Calculated properties

Calculations on Cu2Ag3Sn in Cmmm with HSE06 yield a unit cell volume of 200.8 Å³, a number of atoms in the cell of 12 and a volume per atom of 16.74 Å³.
With r2SCAN, we obtain for In₂Pd₅Ni in I4mm a unit cell volume of 247.7 Å³, a number of atoms in the cell of 16 and a volume per atom of 15.48 Å³.